Computed values

According to r2SCAN, barium silver silicide (Ba2AgSi) (space group #160) has a unit cell volume (hexagonal axes) of 497.3 Å³ and a number of formula units Z of 3.

According to r2SCAN+rVV10, C22H36N2O8S2 (space group #2) has a unit cell volume (Z = 1) of 604.1 Å³ and a volume per atom of 8.630 Å³.

According to r2SCAN+rVV10, the Ta-W-Ni compound TaW3Ni2 (space group #65) has a conventional cell volume (Z = 2) of 171.3 Å³.

According to PET-OMat-S (machine-learned potential), zirconium titanium silicide (ZrTiSi2) (space group #11) has a unit-cell volume of 131.5 Å³ and a number of formula units Z of 2.

According to r2SCAN, lutetium tin niobium oxide (LuSn2NbO6) (space group #87) has a volume of the unit cell of 274.4 Å³ and a number of atoms in the cell of 20.

At the vdW-DF2 level, Cs2NbO3F (space group I4mm) shows a cell volume (14 atoms) of 275.8 Å³ and a volume per atom of 19.70 Å³.

At the r2SCAN level, lithium silver germanide (LiAgGe2) (space group #187) shows a unit-cell volume (4 atoms) of 135.2 Å³.

According to MACE-MPA-0 (machine-learned potential), L12 Pt3In has a cell volume V of 66.74 Å³, a number of atoms in the cell of 4 and a volume per atom of 16.68 Å³.